CaTiIrAl intermetallic in P4/nmm, (110) plane strained biaxially by -1% / SCAN+rVV10 / strain energy 2.700 meV/atom / average in-plane stress (tensile positive) -2.383 GPa
silver titanium telluride Ag4TiTe4 in I-42m, (110) plane strained biaxially by -1.5% / r2SCAN / strain energy 2.844 meV/atom / average in-plane stress (tensile positive) -1.050 GPa
scandium gallium aluminum nitride ScGaAl2N4 in Pmm2, +4.5% (001) biaxial strain, out-of-plane dimension fixed / vdW-DF2 / strain energy 48.57 meV/atom / average in-plane stress (tensile positive) 12.91 GPa
Ga3Al2PAs4 in R3m, -2.4% uniaxial strain along [11-20] / PBEsol / strain energy 4.750 meV/atom / tension-positive uniaxial stress -2.889 GPa
ZrTiSe2H2Br2 in R3m, -2.25% biaxial strain in the (0001) plane, other dimensions held / rev-vdW-DF2 / strain energy 11.92 meV/atom / average in-plane stress (tensile positive) -4.875 GPa
MgZn2O3 in I4/mmm, -1.6% biaxial strain in the (001) plane / MS-B86bl / strain energy 3.337 meV/atom / average in-plane stress (tensile positive) -4.167 GPa
GeBi6Te10 in R-3m, (0001) plane strained biaxially by -2.4% / rev-vdW-DF2 / strain energy 8.142 meV/atom / average in-plane stress (tensile positive) -1.624 GPa
SiH4 in I-43m, -2.4% (111) biaxial strain, out-of-plane dimension fixed / rVV10 / strain energy 0.791 meV/atom / average in-plane stress (tensile positive) -0.449 GPa
alpha-WO3 in P4/nmm, +2.25% shear, axes [100] and [001] / LDA / strain energy 1.361 meV/atom / shear stress 1.427 GPa
Zr3GeO8 in I-42m, +2% biaxial strain in the (110) plane, other dimensions held / PET-MAD-S 1.6 (machine-learned potential) / strain energy 12.71 meV/atom / average in-plane stress (tensile positive) 8.641 GPa
NiAgCu5 in R3m, +1% biaxial strain in the (0001) plane / SevenNet-l3i5 (machine-learned potential) / strain energy 1.766 meV/atom / average in-plane stress (tensile positive) 2.197 GPa
AgPbSeF in P4/nmm, (001) plane strained biaxially by -1.5% / CHGNet 0.3.0 (machine-learned potential) / strain energy 1.524 meV/atom / average in-plane stress (tensile positive) -0.762 GPa